Calculated properties

Calculations on the (10-1) surface of two-layer pseudowollastonite (CaSiO3) (C2/c, No. 15) (top layer O, then Ca) with r²SCAN yield a calculated band gap at the surface of 4.79 eV.
Calculations on the (100) surface of Bi2TiO5 (Pnma, No. 62) (top layer O, then O and Bi) with r²SCAN yield a calculated band gap at the surface of 2.56 eV.